{"formula": "I4/mmm NbGa3(101) on R-3m SrSn2As2(0001)", "xc": "r2SCAN+rVV10", "interfacial work of separation [J m⁻²]": 1.44, "shortest interatomic distance across the interface [angstrom]": 2.70, "work function of NbGa3 minus that of SrSn2As2 [eV]": 0.739}
{"formula": "monoclinic HfMo2O8", "sg": "C2/c", "case": "biaxially strained by -1% in the (001) plane", "xc": "DFT (r2SCAN)", "V/N [Å3/atom]": 12.7}